Calculated properties

- Zn$_{2}$Mg$_{4}$La (space group Cmmm): DFT-r2SCAN Zn quadrupolar coupling constant C$_{Q}$ (absolute value) 3.83 MHz, maximum zinc nuclear quadrupole resonance (NQR) frequency 1.09 MHz
- Sr$_{2}$CoSe$_{2}$O$_{6}$Cl$_{2}$ (space group P2$_{1}$/c): r2SCAN+U Cl quadrupolar coupling constant C$_{Q}$ (absolute value) 13.0 MHz, maximum chlorine nuclear quadrupole resonance (NQR) frequency 6.94 MHz
- CuCo$_{2}$ (space group P-3m1): DFT-r2SCAN Cu quadrupolar coupling constant C$_{Q}$ (absolute value) 2.44 MHz, maximum copper nuclear quadrupole resonance (NQR) frequency 1.22 MHz
- MgBa$_{2}$AsP (space group Cmc2$_{1}$): r2SCAN+rVV10 As quadrupolar coupling constant C$_{Q}$ (absolute value) 40.9 MHz, maximum arsenic nuclear quadrupole resonance (NQR) frequency 21.0 MHz, V$_{zz}$ at the P nucleus 3.51 ×10²¹ V/m², EFG asymmetry parameter η at the P site 0.77
- Ba2Au4AlGe3 (space group P-4m2): DFT-r2SCAN Al quadrupolar coupling constant C$_{Q}$ (absolute value) 5.71 MHz, maximum aluminum nuclear quadrupole resonance (NQR) frequency 1.71 MHz
- AlCuCOCl$_{4}$ (space group P-1): r2SCAN+rVV10 Al quadrupolar coupling constant C$_{Q}$ (absolute value) 5.14 MHz, maximum aluminum nuclear quadrupole resonance (NQR) frequency 1.53 MHz, V$_{zz}$ at the C nucleus -7.56 ×10²¹ V/m², EFG asymmetry parameter η at the C site 0.00, V$_{zz}$ at the O nucleus -4.32 ×10²¹ V/m², EFG asymmetry parameter η at the O site 0.09
- Au8In2Al (space group C2/m): DFT-r2SCAN Al quadrupolar coupling constant C$_{Q}$ (absolute value) 2.77 MHz, maximum aluminum nuclear quadrupole resonance (NQR) frequency 0.738 MHz
- MgMnRhCu (space group I-4m2): DFT-r2SCAN Mn quadrupolar coupling constant C$_{Q}$ (absolute value) 10.7 MHz, maximum manganese nuclear quadrupole resonance (NQR) frequency 3.22 MHz, V$_{zz}$ at the Rh nucleus 2.89 ×10²¹ V/m², EFG asymmetry parameter η at the Rh site 0.00, V$_{zz}$ at the Cu nucleus 2.55 ×10²¹ V/m², EFG asymmetry parameter η at the Cu site 0.00
- Pt$_{3}$Pd$_{2}$Eu (space group P6/mmm): DFT-r2SCAN Pd quadrupolar coupling constant C$_{Q}$ (absolute value) 73.7 MHz, maximum palladium nuclear quadrupole resonance (NQR) frequency 22.1 MHz
- In2GaBi (space group P21/m): r2SCAN+rVV10 Ga quadrupolar coupling constant C$_{Q}$ (absolute value) 5.49 MHz, maximum gallium nuclear quadrupole resonance (NQR) frequency 2.75 MHz, V$_{zz}$ at the Bi nucleus 22.6 ×10²¹ V/m², EFG asymmetry parameter η at the Bi site 0.14, Bi quadrupolar coupling constant C$_{Q}$ (absolute value) 231 MHz, maximum bismuth nuclear quadrupole resonance (NQR) frequency 38.4 MHz
- Sr2BN2H (space group Pnma): DFT-r2SCAN H quadrupolar coupling constant C$_{Q}$ (absolute value) 0.0038 MHz, maximum hydrogen nuclear quadrupole resonance (NQR) frequency 0.0036 MHz
- MnZnSiO$_{4}$ (space group Cmcm): r2SCAN+U Mn quadrupolar coupling constant C$_{Q}$ (absolute value) 18.7 MHz, maximum manganese nuclear quadrupole resonance (NQR) frequency 5.37 MHz, V$_{zz}$ at the Si nucleus 1.19 ×10²¹ V/m², EFG asymmetry parameter η at the Si site 0.39
- TiHfSbP (space group P-3m1): DFT-r2SCAN Ti quadrupolar coupling constant C$_{Q}$ (absolute value) 4.97 MHz, maximum titanium nuclear quadrupole resonance (NQR) frequency 1.06 MHz, V$_{zz}$ at the Sb nucleus -5.43 ×10²¹ V/m², EFG asymmetry parameter η at the Sb site 0.00, Sb quadrupolar coupling constant C$_{Q}$ (absolute value) 71.3 MHz, maximum antimony nuclear quadrupole resonance (NQR) frequency 21.4 MHz
- Rh$_{4}$Ni$_{4}$Co (space group I4/mmm): DFT-r2SCAN Ni quadrupolar coupling constant C$_{Q}$ (absolute value) 2.29 MHz, maximum nickel nuclear quadrupole resonance (NQR) frequency 1.16 MHz, V$_{zz}$ at the Rh nucleus -0.26 ×10²¹ V/m², EFG asymmetry parameter η at the Rh site 0.21
- C$_{32}$H$_{26}$N$_{2}$O$_{2}$S$_{4}$ (space group P-1): r2SCAN+rVV10 N quadrupolar coupling constant C$_{Q}$ (absolute value) 3.01 MHz, maximum nitrogen nuclear quadrupole resonance (NQR) frequency 2.36 MHz
- MoLaBa$_{2}$O$_{6}$ (space group C2/m): r2SCAN+U La quadrupolar coupling constant C$_{Q}$ (absolute value) 34.5 MHz, maximum lanthanum nuclear quadrupole resonance (NQR) frequency 6.91 MHz, V$_{zz}$ at the Mo nucleus 5.74 ×10²¹ V/m², EFG asymmetry parameter η at the Mo site 0.15, Mo quadrupolar coupling constant C$_{Q}$ (absolute value) 3.05 MHz, maximum molybdenum nuclear quadrupole resonance (NQR) frequency 0.912 MHz
- Ru$_{5}$V$_{2}$ZrB$_{2}$ (space group P4/mbm): DFT-r2SCAN V quadrupolar coupling constant C$_{Q}$ (absolute value) 1.68 MHz, maximum vanadium nuclear quadrupole resonance (NQR) frequency 0.328 MHz, V$_{zz}$ at the B nucleus 0.16 ×10²¹ V/m², EFG asymmetry parameter η at the B site 0.18, B quadrupolar coupling constant C$_{Q}$ (absolute value) 0.157 MHz, maximum boron nuclear quadrupole resonance (NQR) frequency 0.079 MHz
- WSr$_{2}$NaO$_{6}$ (space group P2$_{1}$/c): DFT-r2SCAN Sr quadrupolar coupling constant C$_{Q}$ (absolute value) 26.2 MHz, maximum strontium nuclear quadrupole resonance (NQR) frequency 4.36 MHz, V$_{zz}$ at the W nucleus 8.66 ×10²¹ V/m², EFG asymmetry parameter η at the W site 0.73
- GaCo$_{2}$Ge$_{2}$ (space group C2/c): DFT-r2SCAN Ge quadrupolar coupling constant C$_{Q}$ (absolute value) 71.7 MHz, maximum germanium nuclear quadrupole resonance (NQR) frequency 11.9 MHz
- Zr2CoNi (space group P21/m): DFT-r2SCAN Ni quadrupolar coupling constant C$_{Q}$ (absolute value) 14.7 MHz, maximum nickel nuclear quadrupole resonance (NQR) frequency 7.49 MHz
- SnCs$_{2}$As$_{2}$O$_{6}$ (space group P-3m1): DFT-r2SCAN O quadrupolar coupling constant C$_{Q}$ (absolute value) 5.63 MHz, maximum oxygen nuclear quadrupole resonance (NQR) frequency 1.54 MHz
- RuKRbO$_{4}$ (space group P2$_{1}$/m): DFT-r2SCAN K quadrupolar coupling constant C$_{Q}$ (absolute value) 2.42 MHz, maximum potassium nuclear quadrupole resonance (NQR) frequency 1.21 MHz, V$_{zz}$ at the Ru nucleus -1.40 ×10²¹ V/m², EFG asymmetry parameter η at the Ru site 0.57, Ru quadrupolar coupling constant C$_{Q}$ (absolute value) 15.5 MHz, maximum ruthenium nuclear quadrupole resonance (NQR) frequency 4.41 MHz
- orthorhombic potassium bismuth cadmium fluoride (KBiCd₂F₈) (space group #47): DFT-r2SCAN Bi quadrupolar coupling constant C$_{Q}$ (absolute value) 160 MHz, maximum bismuth nuclear quadrupole resonance (NQR) frequency 26.6 MHz, V$_{zz}$ at the Cd nucleus -2.91 ×10²¹ V/m², EFG asymmetry parameter η at the Cd site 0.60
- Ga$_{6}$PdIrBa$_{2}$ (space group R-3m): DFT-r2SCAN Pd quadrupolar coupling constant C$_{Q}$ (absolute value) 68.0 MHz, maximum palladium nuclear quadrupole resonance (NQR) frequency 20.4 MHz, V$_{zz}$ at the Ga nucleus -10.7 ×10²¹ V/m², EFG asymmetry parameter η at the Ga site 0.38, Ga quadrupolar coupling constant C$_{Q}$ (absolute value) 44.1 MHz, maximum gallium nuclear quadrupole resonance (NQR) frequency 22.6 MHz